[DFT (r2SCAN)] triclinic CaYbC2Br (P-1): ΔH_f = -0.9 eV per atom